DFT results

formula & symmetry & case & method & work of adhesion W_ad on Cu(111) (r2SCAN) [J m-2] & adhesion-to-cohesion ratio for contact with copper (111) at the r²SCAN level & r2SCAN interface energy with Cu(111) [J m-2] \\
\hline
NaTa6C6F2 & P-4m2 & partner: Cu(111) & r2SCAN & 0.28 & 0.09 & 1.35 \\